First-principles data

EuScSb [I4/mmm] was studied in r2SCAN+U, where its average on-site plus induced spin moment μ_s per Eu equals 8.06 μ_B.

Within r²SCAN, BaMgAu4Zn2 [R-3m] is found to have a CIELAB lightness L* of 85, a CIELAB a* of 10, a CIELAB yellow-blue coordinate b* of 2 and a CIELAB chroma of 10.

Within HSE, NiCo2Ga3 [P4/mmm] is found to have a min. optical phonon freq. at Γ (imag. as negative) of 110.0 cm-1.

Within PET-OMat-S (machine-learned potential), Ti3Cu2Zn [P4/mmm] is found to have a second-order elastic constant C44 of 71.58 GPa, a ν_VRH of 0.339, a polycrystalline longitudinal sound velocity of 5.257 km/s, a polycrystalline shear wave velocity of 2.597 km/s and a Debye temperature from elastic constants of 352.6 K.

Within r²SCAN, Ca2B8O13(OH)2 [P-1] is found to have an n-type DOS effective mass of 0.65 m_0, a N_C (300 K) of 1.3e+19 cm⁻³, an energy offset of the second conduction band from the first of 0.99 eV, a hole eff. mass of 17 m_0, a hole density-of-states effective mass of 12 m_0 and an effective DOS N_v (T = 300 K) of 1.1e+21 cm⁻³.

Ti6O [P-31m] (at a temperature of 600 K) was studied in r²SCAN (remark: metallic, and in good metals electrons carry most of the heat; by r2SCAN, their part is 11 W/(m K) at 300 K; the lattice part leaves out scattering by electrons, so may be too high), where its phonon thermal conductivity equals 7.4 W/m·K, its isotope-pure lattice thermal conductivity (LTC) equals 7.6 W/m·K, its κ_lat (grain size 100 nm) equals 6.1 W/m·K, its lattice heat diffusivity equals 2.8 mm²/s, its volumetric heat capacity at constant volume equals 2.63 MJ/(m³ K) and its heat-capacity-weighted mean anharmonic linewidth relative to frequency (%) equals 1.7.

Within MACE-MPA-0 (machine-learned potential), HfCo2NiSi5 [P3m1] is found to have a volume per atom of 14.2 A^3/atom.

Within r2SCAN+rVV10, YBr2F [Immm] is found to have a volume per atom of 28.2 A^3/atom.

Within r²SCAN, Ta12C11As2 [P-3m1] is found to have a mass per unit volume of 12.99 g/cc, an energy relative to the most stable decomposition products of 42 meV atom⁻¹, an atomisation energy per atom of 8.03 eV atom⁻¹ and a density of states at the Fermi level of 0.38 per eV per atom.

Ca2NiIrN2 [P4_2/mnm] was studied in r²SCAN, where its distance between the nearest nickel and nitrogen atoms equals 1.75 Å, its distance between the nearest iridium and nitrogen atoms equals 1.87 Å and its distance between the nearest calcium and nitrogen atoms equals 2.54 Å.

a-Hf0.6Si0.4O0.8N0.8 was studied in r2SCAN+rVV10 (remark: a learned potential made the glass), where its dens. equals 7.28 g/cc.

HfTi5C3N3 [P4mm] was studied in LDA, where its volume per atom equals 9.8 A^3/atom.

TeSe3O8 [Ama2] (-2% uniaxial strain along [010]) was studied in r2SCAN+rVV10+SOC, where its volume per atom equals 14.7 A^3/atom.

SrPbBr4 [P4/mmm] was studied in AM05, where its calculated energy band gap equals 2.54 eV.

The (100) surface of Ti8Si [I4/mmm] (12.9 Å slab) was studied in PET-OMat-S (machine-learned potential), where its surface energy equals 1.87 J/m².

a-Ga7Ge21Te29.5S42.5 (at.%) was studied in r2SCAN+D3 (remark: a learned potential made the glass), where its formation energy per atom equals -0.220 eV atom⁻¹.